Computed values

## Ag₈Zn₃Al₂ (C2/m, no. 12)
DFT-r2SCAN results
average Bader volume per Ag atom: 20.0 Å^3
average Bader volume per Zn atom: 14.7 Å^3
average Bader volume per Al atom: 10.4 Å^3

## NiAuSe₄ (P2/m, no. 10)
DFT-r2SCAN results
N_3d(E_F) of Ni in states/(eV·Ni atom): 0.26
N_5d(E_F) of Au in states/(eV·Au atom): 0.055
N_4p(E_F) of Se in states/(eV·Se atom): 0.26

## Bi₈Se₃ (R3̄m, no. 166)
r²SCAN+rVV10 results
C11: 82.9 GPa
C12: 27.9 GPa
C13: 26.4 GPa
C33: 36.2 GPa
C44: 22.8 GPa
C14: -12.5 GPa

## Ca₂Pd₄SbAs₃ (P4̄m2, no. 115)
DFT-r2SCAN results
unscreened Drude plasma energy: 4.02 eV
lowest-energy plasmon: 14.20 eV
LSPR quality factor −ε′/ε″ (λ = 633 nm): 0.87
solar absorptivity of the opaque material: 39 %
luminous transmittance T_lum for a 10 nm thin film: 53 %
hyperbolic bandwidth: 0.00 eV

## Mg₃HgZn₂Te₆ (P3m1, no. 156), Ag incorporated on the Hg sublattice, 1 out of 4
r²SCAN+rVV10 results
remark: doubtful: it includes the strain energy of another functional's geometry
substitution energy E_sub: 0.6 eV

## Ni₆Ge₂H (Fm3̄m, no. 225)
DFT-r2SCAN results
electron occupation of the 3d subshell per nickel atom: 8.9
occupied Ni 3d band center relative to the Fermi level: -2.31 eV
electron occupation of the 4s subshell per germanium atom: 1.5
occupied Ge 4s band center relative to the Fermi level: -10.18 eV
electron occupation of the 4p subshell per germanium atom: 3.1
occupied Ge 4p band center relative to the Fermi level: -5.13 eV

## BaMo4O8(PO4)2 (I-42m), interstitial O, in the growth that favours it most
r²SCAN with HSE06 band edges results
remark: further charges may be stable
formation energy for E_F in the middle of the band gap: 2.11 eV

## barium fluoride (111) (Fm3̄m) on silver(III) oxide (010) (Fdd2), fit 2
r²SCAN+rVV10 results
W_sep: 0.815 J m-2
shortest interatomic distance across the interface: 2.00 Å
interface dipole: -0.757 eV

## BaAu₃In₃ (Pmmn, no. 59)
r²SCAN+rVV10 results
shear modulus: 27 GPa
tensile modulus: 71 GPa

## Au₅Sb (Cmmm, no. 65)
DFT-r2SCAN results
N_5d(E_F) of Au in states/(eV·Au atom): 0.095
N_5s(E_F) of Sb in states/(eV·Sb atom): 0.055
N_5p(E_F) of Sb in states/(eV·Sb atom): 0.56

## Tl3MoF6 (R-3m)
r²SCAN+U results
shortest Mo–F bond length: 2.06 Å
shortest Tl–F bond length: 2.57 Å

## Ru₂BrCl₅ (Pmmn, no. 59)
r²SCAN+rVV10 results
DOS at the Fermi level: 0.58 per eV per atom

## TaW (P2₁/m, no. 11)
DFT-r2SCAN results
DOS at the Fermi level: 0.77 per eV per atom

## CrW₂Se₄S₂ (Pc, no. 7)
r²SCAN+rVV10 results
highest spin moment in any atom-centred sphere: 1.94 Bohr magnetons

## Ba₂Au₃Zn (Fmmm, no. 69)
DFT-r2SCAN results
reflection dip wavelength λ_dip: 690 nm
dip reflectance: 47 %

## Ba₄PI₃ (Cmmm, no. 65)
r²SCAN+rVV10 results
shortest Ba–P bond length: 3.15 Å
shortest Ba–I bond length: 3.45 Å